Ta3GaB (Cmcm, no. 63) was studied in r2SCAN, where its volume of the unit cell equals 296.2 Å³ and its number of atoms in the cell equals 20.